Calculated properties

1. NbTa2C3 [No. 164]: PET-OMat-S (machine-learned potential) bulk modulus K 304 GPa
2. ErCoSi2 [Cmcm]: r2SCAN+rVV10 formation energy -0.78 eV atom⁻¹
3. GaGe2Sb [No. 160]: PBEsol, at 300 K with vibrations vibrationally corrected PBEsol equilibrium volume at room temperature 25.94 Å3/atom
4. La2Ir2Ga3Sb3 [No. 8]: GGA-PBE lattice constant a 11.64 Å, length of lattice vector b 4.644 Å, unit-cell edge length c 9.325 Å, density ρ 8.817 g cm⁻³, average nearest-neighbor distance ⟨dNN⟩ 2.661 Å, interaxial angle β in the conventional cell 112.5 deg
5. HgB2O3F [No. 147]: r2SCAN+rVV10 density ρ 5.53 g cm⁻³, energy above the lowest-energy combination of other phases 29 meV per atom, cohesive energy per atom 5.46 eV atom⁻¹
6. hcp Rb [No. 194]: PW91 (remark: doubtful) ⟨vF⟩ 6.668 10⁵ m/s
7. antifluorite Li2S: GGA-PBEsol orientation-averaged phonon thermal conductivity at room temperature 13.41 W/(m·K), average lattice thermal conductivity of the isotopically pure crystal at room temperature 13.98 W/(m·K)
8. rutile TiO2 [P42/mnm]: GGA-PBEsol direction-averaged optical dielectric constant 7.957, long-wavelength index of refraction (isotropic average) 2.821; vs expt.: electronic permittivity 7 (rutile, single crystal, direction not clearly stated), refractive index 2.75 (rutile, at 589 nm)
9. Nb2SnB [P63/mmc]: r2SCAN, from the optical spectrum Drude plasma frequency 4.68 eV
10. MgO [Fm-3m]: GGA-PBEsol calculated smallest direct gap 4.634 eV; vs expt.: band gap 7.7 eV (approximate)
11. Ag4CuI4Br [No. 82]: DD-r2SCANH with spin-orbit coupling calculated electronic band gap 2.78 eV
12. zinc-blende AlAs: HSE06@PBE calculated electronic band gap 2.10 eV; vs expt.: band gap 2.2 eV (0 K)
13. LiFe2F6 [C2]: r2SCAN+U magnetic moment per atom 0.11 Bohr magnetons per atom
14. Ti3Ge2 [P4/mbm]: r2SCAN meta-GGA formation energy -0.70 eV atom⁻¹
15. rutile SnO2, under biaxial strain of +4.5% in the (001) plane: rigid-ion Morse (force field) elastic strain energy 55.95 meV per atom, average in-plane stress (σxx + σyy)/2 (tensile > 0) 15.34 GPa
16. USc2RhC4 [No. 71]: r2SCAN meta-GGA formation energy -0.44 eV atom⁻¹